formula, symmetry, functional, result
TiAu4, I4/m, EAM (force field), volume of the unit cell 174.2 Å³; number of atoms in the cell 10
Ba₂CaLaSb₂, "P4̄m2, no. 115", r2SCAN+SOC, volume of the unit cell (6 atoms) 231.1 Å³
TiC (titanium carbide), "P6₃/mmc, no. 194", r2SCAN, volume of the unit cell 43.05 Å³; number of formula units Z 2
LiSbTe2, Imma, PBEsol, volume of the unit cell (Z = 8) 874.2 Å³
Ba₂P, "Fd3̄m, no. 227", PET-OMAD-S (machine-learned potential), volume of the unit cell 2246 Å³; number of atoms in the cell 48; volume per atom 46.79 Å³
Al2Sc4InGaN8, Cmmm, PBEsol, volume of the unit cell 337.4 Å³; number of formula units Z 2
Al4P2AsSb, Pmm2, LDA+SOC, volume of the unit cell 181.2 Å³; number of formula units Z 1; volume per atom 22.65 Å³
B3 beryllium selenide, -, PBEsol, volume of the unit cell 135.4 Å³; number of atoms in the cell 8
Hf6Co16Si7, Fm-3m, r2SCAN, volume of the unit cell 1443 Å³; number of formula units Z 4
LaPd₂Ga₂, "P4/nmm, no. 129", r2SCAN, volume of the unit cell 196.1 Å³; number of formula units Z 2; volume per atom 19.61 Å³
Sr8RuIr3, Pm-3m, PBEsol, volume of the unit cell (12 atoms) 362.4 Å³
Zn₅SSe₂Te₂, "R3m, no. 160", PET-OMAD-S+D3(BJ) (machine-learned potential), volume of the unit cell (hexagonal axes) 693.2 Å³; number of formula units Z 3; volume per atom 23.11 Å³